Computed values

Q: What does r²SCAN give for tetragonal ordered Mg$_{0.5}$Zn$_{0.5}$SiP$_{2}$ [I$\bar{4}$]?
A: The conventional cell volume (16 atoms) is 317.5 Å³ and the volume per atom is 19.84 Å³.

Task: estimate the r2SCANh result for CaMo2O4 [I-4m2].
Answer: conventional cell volume (28 atoms) 334.0 Å³

Q: What does r²SCAN give for cubic YPt$_{2}$ [Fd$\bar{3}$m]?
A: The conventional cell volume (Z = 8) is 447.3 Å³ and the volume per atom is 18.64 Å³.

Q: What does r²SCAN give for CaCo2RhSi2 [Imma]?
A: The conventional cell volume is 341.0 Å³, the number of atoms in the cell is 24 and the volume per atom is 14.21 Å³.

Task: estimate the GGA-PBEsol result for BaLa8Ir4 [C2/m].
Answer: conventional cell volume (Z = 2) 886.7 Å³ and volume per atom 34.10 Å³

Q: What does r²SCAN give for hexagonal Rb$_{2}$Ag$_{2}$SeTe [P$\bar{6}$m2]?
A: The conventional cell volume is 192.9 Å³ and the number of formula units Z is 1.

Q: What does r²SCAN give for cubic Pr$_{3}$HoO$_{6}$ [Ia$\bar{3}$]?
A: The conventional cell volume is 1357 Å³ and the number of atoms in the cell is 80.

Q: What does r²SCAN give for monoclinic Zn$_{5}$CdTe$_{5}$Se [Cm]?
A: The conventional cell volume (24 atoms) is 687.1 Å³ and the volume per atom is 28.63 Å³.

Q: What does MACE-MPA-0 (machine-learned potential) give for rhombohedral Sc$_{2}$InAlO$_{6}$ [R3]?
A: The conventional cell volume (hexagonal axes) is 340.8 Å³, the number of formula units Z is 3 and the volume per atom is 11.36 Å³.

Task: estimate the GGA-PBE result for hcp iron [P6$_{3}$/mmc].
Answer: conventional cell volume (2 atoms) 20.40 Å³ and volume per atom 10.20 Å³

Task: estimate the GGA-PBEsol result for orthorhombic Bi$_{2}$Al$_{4}$O$_{9}$ [Pbam].
Answer: conventional cell volume 357.9 Å³ and number of formula units Z 2

Task: estimate the r²SCAN result for tetragonal Ba$_{2}$HfSe$_{4}$ [I4/mmm].
Answer: conventional cell volume (14 atoms) 437.7 Å³

Task: estimate the r2SCAN+rVV10 result for tetragonal Fr$_{5}$AuPoO$_{2}$ [P4/mmm].
Answer: conventional cell volume 365.7 Å³ and number of atoms in the cell 9

Task: estimate the r2SCAN+rVV10 result for monoclinic Na$_{2}$CaCeTe$_{4}$ [P2/m].
Answer: conventional cell volume 256.3 Å³, number of formula units Z 1 and volume per atom 32.04 Å³

Task: estimate the HSE06+D3 result for Ga3AlN4 [Pm].
Answer: conventional cell volume 87.04 Å³, number of formula units Z 1 and volume per atom 10.88 Å³

Task: estimate the HSE result for In3AlBi4 [R3m].
Answer: conventional cell volume (hexagonal axes) 882.0 Å³ and number of formula units Z 3